Calculated properties

DFT-PBEsol gives tetragonal MgF2 an absolute entropy at 298.15 K of 58.38 J/(mol K). In experiments on it, the standard entropy is 57.2 J/(mol K) (rutile, 298 K).

PET-OMAD, quasi-harmonic to first order, at constant pressure (on a structure that the potential relaxed and DFT didn't) gives tetragonal CsSrOs4P4 (P4/mmm) a constant-pressure heat capacity at room temperature from a machine-learning potential of 229 J/(mol K).

PET-OMAD-S (machine-learned potential) predicts that Cd4Te3Se (P-43m) has an average linear thermal expansion coefficient at room temperature of 3.524 ×10⁻⁶ K⁻¹, an average Grüneisen parameter at room temperature of 0.366, a CP(T = 300 K) of 194.56 J/(mol K) and an absolute entropy at 298.15 K of 374.08 J/(mol K).

PET-OMAD-S (machine-learned potential) predicts that chalcopyrite ZnSnAs2 has a softest optical mode frequency at q = 0 (negative if unstable) of 58.09 cm^-1, an average linear thermal expansion coefficient at room temperature of 6.216 ×10⁻⁶ K⁻¹, an average Grüneisen parameter at room temperature of 0.692, a CP(T = 300 K) of 94.92 J/(mol K) and an absolute entropy at 298.15 K of 148.76 J/(mol K). When it is measured, the heat capacity is 96.4 J/(mol K) and the standard entropy is 163.7 J/(mol K).

PET-OMAD-S (machine-learned potential) gives rock-salt TaC (Fm-3m) (at 5 GPa) an average linear thermal expansion coefficient at room temperature of 6.113 ×10⁻⁶ K⁻¹, an average Grüneisen parameter at room temperature of 2.144, a CP(T = 300 K) of 36.76 J/(mol K) and an absolute entropy at 298.15 K of 46.14 J/(mol K). When TaC (B1, Fm-3m) at ambient pressure is measured, the linear thermal expansion coefficient is 6.04 10⁻⁶/K. When TaC (Fm-3m) at ambient pressure is measured, the heat capacity is 36.8 J/(mol K) (298.15 K) and the standard entropy is 10.1 cal/(mol K) (298 K, S298 - S0, without zero-point entropy).

a learned potential, quasi-harmonic to first order, at constant pressure, on a structure that the potential relaxed and DFT didn't predicts that orthorhombic NaFeB4 (Pbam) has a constant-pressure heat capacity at room temperature from a machine-learning potential of 99.6 J/(mol K).

PET-OMAD, quasi-harmonic to first order, at constant pressure (on a structure that the potential relaxed and DFT didn't) gives cubic TiTaW2 (Fm-3m) a constant-pressure heat capacity at room temperature from a machine-learning potential of 96.0 J/(mol K).

DFT-PBE gives B1 NbC an average linear thermal expansion coefficient at room temperature of 6.325 ×10⁻⁶ K⁻¹, an average Grüneisen parameter at room temperature of 2.053, a CP(T = 300 K) of 38.28 J/(mol K) and an absolute entropy at 298.15 K of 36.76 J/(mol K). When it is measured, the linear thermal expansion coefficient is 6.6 10⁻⁶/K (298 K), the heat capacity is 36.23 J/(mol K) (single crystal, 298 K) and the standard entropy is 37.26 J/(mol K) (298 K).

DFT-PBEsol gives CaAl2Si2-type BaCd2As2 (P-3m1) an absolute entropy at 298.15 K of 214.25 J/(mol K).

DFT-PBEsol predicts that hexagonal close-packed Os (at 6 GPa) has a softest optical mode frequency at q = 0 (negative if unstable) of 171.9 cm^-1, an average linear thermal expansion coefficient at room temperature of 4.352 ×10⁻⁶ K⁻¹, a linear thermal expansion coefficient perpendicular to the c axis at room temperature of 3.872 ×10⁻⁶ K⁻¹, a linear thermal expansion coefficient parallel to the c axis at room temperature of 5.310 ×10⁻⁶ K⁻¹, an average Grüneisen parameter at room temperature of 2.087 and a CP(T = 300 K) of 24.09 J/(mol K). As measured, Os (P63/mmc) at ambient pressure has a linear thermal expansion coefficient of 5 10⁻⁶/K (at STP) and a linear thermal expansion coefficient of 5.84 10⁻⁶/K (along c, 300 K). As measured, Os (close-packed, P63/mmc) at ambient pressure has a Grüneisen parameter of 2. As measured, Os (hcp, P63/mmc) at ambient pressure has a linear thermal expansion coefficient of 4.9 10⁻⁶/K (in the basal plane) and a heat capacity of 24.68 J/(mol K) (273 K).

a learned potential, harmonic, on a structure that the potential relaxed and DFT didn't predicts that NaTaSe2 (P63/mmc) (element: Ta) has an upper-to-lower edge frequency ratio of the lowest phonon band gap (machine-learning potential, 1 if no gap) of 1, a vibrational zero-point energy calculated with a machine learning force field of 32.9 meV/atom, a vibrational contribution to the entropy at T = 298 K (ML potential) of 126.0 J/(mol K), a tantalum phonon band centre from a machine-learned interatomic potential of 152 cm^-1 and a √⟨u²⟩ per Cartesian direction for Ta at T = 298 K (machine-learned force field) of 0.064 Å.

a learned potential, quasi-harmonic to first order, at constant pressure, on a structure that the potential relaxed and DFT didn't gives cubic Ca3Mg4Ir3 (Im-3m) a constant-pressure heat capacity at room temperature from a machine-learning potential of 237 J/(mol K).

a learned potential, quasi-harmonic to first order, at constant pressure, on a structure that the potential relaxed and DFT didn't gives beta-MnO2 a constant-pressure heat capacity at room temperature from a machine-learning potential of 52.8 J/(mol K). As measured, it has a heat capacity of 54.14 J/(mol K) (pyrolusite, 298 K).

PET-MAD, anharmonic (SCPH), at 300 K, on a structure that the potential relaxed and DFT didn't gives trigonal Na2Sb(AsF6)F6 (P312) (temperature: 300) a volume at room temperature from SCPH with a machine-learned potential of 14.31 Å^3/atom and a lattice vibrational entropy at room temperature (SCPH, ML force field) of 395 J/(mol K).

PET-OMAD-S (machine-learned potential) gives defect chalcopyrite CdGa2S4 an average linear thermal expansion coefficient at room temperature of 7.328 ×10⁻⁶ K⁻¹, an average Grüneisen parameter at room temperature of 0.527, a CP(T = 300 K) of 158.06 J/(mol K) and an absolute entropy at 298.15 K of 215.11 J/(mol K). In experiments on it, the heat capacity is 162 J/(mol K) (300 K) and the standard entropy is 226.1 J/(mol K) (298 K, heat capacity integration).

a learned potential, quasi-harmonic to first order, at constant pressure, on a structure that the potential relaxed and DFT didn't predicts that monoclinic RbKPtC2 (P21/m) has a constant-pressure heat capacity at room temperature from a machine-learning potential of 105.5 J/(mol K).

PBEsol, quasi-harmonic to first order, at constant pressure, with the electrons' part, if any predicts that trigonal MgBe2P2 (P-3m1) has an isobaric heat capacity Cp at room temperature (PBEsol) of 101.5 J/(mol K).

PET-OMAD-S (machine-learned potential) predicts that perovskite-type ScRh3B has a softest optical mode frequency at q = 0 (negative if unstable) of 133.7 cm^-1, an average linear thermal expansion coefficient at room temperature of 8.557 ×10⁻⁶ K⁻¹, an average Grüneisen parameter at room temperature of 1.958, a CP(T = 300 K) of 108.30 J/(mol K) and an absolute entropy at 298.15 K of 140.05 J/(mol K).

PBEsol, quasi-harmonic to first order, at constant pressure, with the electrons' part, if any predicts that monoclinic RbLuF4 (P21/m) has an isobaric heat capacity Cp at room temperature (PBEsol) of 138.0 J/(mol K).

PET-OMAD, quasi-harmonic to first order, at constant pressure (on a structure that the potential relaxed and DFT didn't) predicts that monoclinic Na3MoRh2As3 (P21/m) has a constant-pressure heat capacity at room temperature from a machine-learning potential of 216.0 J/(mol K).

PBEsol, harmonic predicts that LaRu2P2 (I4/mmm) has an upper bound over lower bound of the lowest phononic bandgap from DFT-PBEsol (taken as 1 without a gap) of 1.28, an E_ZPE from PBEsol phonons of 41.2 meV/atom, a S_vib (298 K, PBEsol) of 146.5 J/(mol K) and a vibrational heat capacity at 298 K from PBEsol harmonic phonon calculations of 111.0 J/(mol K).

PET-OMAD-S (machine-learned potential) predicts that hexagonal AlB2 (P6/mmm) has an average linear thermal expansion coefficient at room temperature of 11.82 ×10⁻⁶ K⁻¹, an average Grüneisen parameter at room temperature of 2.032, a CP(T = 300 K) of 48.90 J/(mol K) and an absolute entropy at 298.15 K of 36.36 J/(mol K). When it is measured, the heat capacity is 43.64 J/(mol K) (AlB2 type) and the standard entropy is 34.73 J/(mol K) (298.15 K).

a learned potential, harmonic, at constant volume, on a structure that the potential relaxed and DFT didn't predicts that monoclinic YSbF6 (Pm) has a harmonic vibrational heat capacity at T = 298 K using a machine-learning force field (MLFF) of 172.0 J/(mol K).

PET-OMAD-S (machine-learned potential) gives tetragonal TiVC2 (P4/mmm) an absolute entropy at 298.15 K of 54.60 J/(mol K).

DFT-PBEsol gives cubic PtCu3 (Pm-3m) (at 3 GPa) a softest optical mode frequency at q = 0 (negative if unstable) of 147.6 cm^-1, an average linear thermal expansion coefficient at room temperature of 10.54 ×10⁻⁶ K⁻¹, an average Grüneisen parameter at room temperature of 2.059, a CP(T = 300 K) of 97.16 J/(mol K) and an absolute entropy at 298.15 K of 132.32 J/(mol K).

PBEsol, harmonic, at constant volume gives ZrGe (Cmcm) (element: Ge) a vibrational heat capacity at 298 K from PBEsol harmonic phonon calculations of 46.8 J/(mol K).

DFT-PBEsol gives trigonal CaCd2Sb2 (P-3m1) a softest optical mode frequency at q = 0 (negative if unstable) of 45.58 cm^-1, an average linear thermal expansion coefficient at room temperature of 15.88 ×10⁻⁶ K⁻¹, a linear thermal expansion coefficient perpendicular to the c axis at room temperature of 13.15 ×10⁻⁶ K⁻¹, a linear thermal expansion coefficient parallel to the c axis at room temperature of 21.34 ×10⁻⁶ K⁻¹, an average Grüneisen parameter at room temperature of 1.465 and a CP(T = 300 K) of 124.25 J/(mol K).

DFT-PBEsol gives trigonal InBP2 (P3m1) an absolute entropy at 298.15 K of 94.24 J/(mol K).

DFT-PBE predicts that NaCl-type SrTe has an average linear thermal expansion coefficient at room temperature of 16.56 ×10⁻⁶ K⁻¹, an average Grüneisen parameter at room temperature of 1.500, a CP(T = 300 K) of 50.12 J/(mol K) and an absolute entropy at 298.15 K of 94.08 J/(mol K).

a learned potential, quasi-harmonic to first order, at constant pressure, on a structure that the potential relaxed and DFT didn't predicts that hexagonal Sr3HfBi5 (P63/mcm) has a constant-pressure heat capacity at room temperature from a machine-learning potential of 228.6 J/(mol K).

PBEsol, harmonic, at constant volume predicts that tetragonal Li7P5 (I-42m) has a vibrational heat capacity at 298 K from PBEsol harmonic phonon calculations of 248 J/(mol K).

a learned potential, harmonic, on a structure that the potential relaxed and DFT didn't gives tetragonal Sc2NiIrH (P4/mmm) (element: H) an upper-to-lower edge frequency ratio of the lowest phonon band gap (machine-learning potential, 1 if no gap) of 2.15, a vibrational zero-point energy calculated with a machine learning force field of 65.8 meV/atom, a vibrational contribution to the entropy at T = 298 K (ML potential) of 137.5 J/(mol K), a hydrogen phonon band centre from a machine-learned interatomic potential of 1111 cm^-1 and a √⟨u²⟩ per Cartesian direction for H at T = 298 K (machine-learned force field) of 0.141 Å.